First-principles data

formula  space group  case  functional  result
Cs2MnFe(CN)6  No. 225  -  r2SCAN+rVV10  volumetric mass density 3.11 g/cm3; formation energy ΔEcp relative to the most competing phases 13 meV/atom; cohesion energy 5.60 eV atom⁻¹
Sr2Hg2U3O12  P-3m1  -  DFT-r2SCAN  volumetric mass density 8.85 g/cm3; formation energy ΔEcp relative to the most competing phases 4 meV/atom; cohesion energy 5.79 eV atom⁻¹
CsCr3S3 (cesium chromium sulfide)  No. 176  transition: Néel  PBE force theorem  Curie–Weiss temperature from the magnetic force theorem -1372 K; spin-wave bandwidth (magnetic force theorem) 186 meV; speed of spin waves within the force-theorem approach 60.2 km/s
Mg11Cu8Sn5Sb6  C2  wavelength: 555, thickness: 10  DFT-r2SCAN  lowest plasma energy ħω_p over all polarisations 2.88 eV; plasma frequency anisotropy ωp,mid/ωp,max along the principal axes 0.89